NbAu₂ [No. 191] / LAK / unit cell volume 54.27 Å³ / number of atoms in the cell 3
TaGa₂ [No. 123] / vdW-DF3-opt2 / unit cell volume 60.95 Å³ / number of formula units Z 1 / volume per atom 20.32 Å³